Calculated properties

Calculations on Ga2V2O7 (space group C2/c, no. 15) with r²SCAN+U yield a mean Bader effective charge QB of Ga of 2.01 e, a mean Bader effective charge QB of V of 2.18 e and a mean Bader effective charge QB of O of -1.20 e. With r²SCAN+rVV10, we obtain for CaMgSn2Se4 (space group P2/m, no. 10) a mean Bader effective charge QB of Ca of 1.47 e, a mean Bader effective charge QB of Mg of 1.67 e, a mean Bader effective charge QB of Sn of 0.97 e and a mean Bader effective charge QB of Se of -1.27 e. Calculations on CaC2 (space group I4/mmm) with r²SCAN yield a mean Bader effective charge QB of Ca of 1.58 e and a mean Bader effective charge QB of C of -0.79 e. Calculations on Ca6In5Ge (space group Cmmm, no. 65) with r²SCAN yield a mean Bader effective charge QB of Ca of 1.31 e, a mean Bader effective charge QB of In of -1.21 e and a mean Bader effective charge QB of Ge of -1.81 e. Calculations on SrCa2Ga6 (space group P6/mmm, no. 191) with r²SCAN yield a mean Bader effective charge QB of Sr of 1.37 e, a mean Bader effective charge QB of Ca of 1.42 e and a mean Bader effective charge QB of Ga of -0.70 e. With r²SCAN, we obtain for La2AuGe3 (space group Imm2, no. 44) a mean Bader effective charge QB of La of 1.55 e, a mean Bader effective charge QB of Au of -1.17 e and a mean Bader effective charge QB of Ge of -0.64 e. With r²SCAN, we obtain for LaAsO3 (space group P21/m, no. 11) a mean Bader effective charge QB of La of 2.23 e, a mean Bader effective charge QB of As of 1.70 e and a mean Bader effective charge QB of O of -1.31 e. Calculations on MgSn2O5 (space group Cmcm) with r²SCAN yield a mean Bader effective charge QB of Mg of 1.77 e, a mean Bader effective charge QB of Sn of 2.57 e and a mean Bader effective charge QB of O of -1.38 e. Calculations on ScCuAu4Al2 (space group R-3m, no. 166) with r²SCAN yield a mean Bader effective charge QB of Sc of 1.67 e, a mean Bader effective charge QB of Cu of 0.33 e, a mean Bader effective charge QB of Au of -1.38 e and a mean Bader effective charge QB of Al of 1.76 e. With r²SCAN, we obtain for BaPt2SnAs (space group P21/m, no. 11) a mean Bader effective charge QB of Ba of 1.33 e, a mean Bader effective charge QB of Pt of -0.89 e, a mean Bader effective charge QB of Sn of 0.55 e and a mean Bader effective charge QB of As of -0.10 e. Calculations on Li2CaMnI6 (space group R3) with r²SCAN+U+rVV10 yield a mean Bader effective charge QB of Li of 0.91 e, a mean Bader effective charge QB of Ca of 1.52 e, a mean Bader effective charge QB of Mn of 1.24 e and a mean Bader effective charge QB of I of -0.76 e. Calculations on Cs3Ac(PO4)2 (space group P21/m, no. 11) with r²SCAN yield a mean Bader effective charge QB of Cs of 0.87 e, a mean Bader effective charge QB of Ac of 2.41 e, a mean Bader effective charge QB of P of 3.84 e and a mean Bader effective charge QB of O of -1.59 e. With r²SCAN, we obtain for MnPt5Zn6 (space group Cmmm, no. 65) a mean Bader effective charge QB of Mn of 0.79 e, a mean Bader effective charge QB of Pt of -0.81 e and a mean Bader effective charge QB of Zn of 0.54 e. Calculations on Ba3NiSb2O9 (space group P63mc, no. 186) with r²SCAN+U yield a mean Bader effective charge QB of Ba of 1.61 e, a mean Bader effective charge QB of Ni of 1.32 e, a mean Bader effective charge QB of Sb of 3.02 e and a mean Bader effective charge QB of O of -1.35 e. With r²SCAN, we obtain for Mg5Ni4Ag (space group P4/mmm, no. 123) a mean Bader effective charge QB of Mg of 1.56 e, a mean Bader effective charge QB of Ni of -1.64 e and a mean Bader effective charge QB of Ag of -1.21 e. With r²SCAN, we obtain for TiTaMoGa (space group P4mm, no. 99) a mean Bader effective charge QB of Ti of 1.18 e, a mean Bader effective charge QB of Ta of 0.52 e, a mean Bader effective charge QB of Mo of -0.78 e and a mean Bader effective charge QB of Ga of -0.92 e.